Compound; Space group; Theory; Unit cell volume [Å³]; Number of formula units Z
Sn2NbTaZrHf; Ama2, no. 40; PET-OMAD-S (machine-learned potential); 493.4; 4